First-principles data

## Al₄P₂AsSb in R3m
LDA results
unit-cell volume (hexagonal axes): 541.3 Å³
number of formula units Z: 3
volume per atom: 22.55 Å³

## Zr₂Ir₂SnAl in P6̄m2
PBEsol results
unit-cell volume: 103.8 Å³
number of atoms in the cell: 6
volume per atom: 17.30 Å³

## SrCoIn in Pnma
LDA results
unit-cell volume: 254.5 Å³
number of atoms in the cell: 12

## NiMo5 in Cmmm
PBEsol results
unit-cell volume: 176.1 Å³
number of atoms in the cell: 12
volume per atom: 14.68 Å³

## GdSc22CrTe12Se24 in Pm
r²SCAN+rVV10 results
unit-cell volume: 1598 Å³
number of formula units Z: 1

## Cs2Ta3ReO12 in R3m
HSE06 results
unit-cell volume (hexagonal axes, Z = 3): 852.7 Å³

## gadolinium pyrosilicate in C2/m
BEEF-vdW results
unit-cell volume: 305.6 Å³
number of atoms in the cell: 22
volume per atom: 13.89 Å³

## K₂MgI₂Br₂ in I4/mmm
r2SCAN results
unit-cell volume: 499.2 Å³
number of atoms in the cell: 14

## ordered Cd₀.₅Zn₀.₅Se in P3m1
Stillinger-Weber (force field) results
unit-cell volume (8 atoms): 200.6 Å³

## Li₂Mg₂NiRhIn₂ in P4̄m2
r2SCAN results
unit-cell volume: 127.5 Å³
number of atoms in the cell: 8

## AlN in Fm-3m
LDA results
unit-cell volume (8 atoms): 64.18 Å³

## Sr₃Ir₄Pb₁₃ in Pm3̄n
r2SCAN results
unit-cell volume: 1062 Å³
number of formula units Z: 2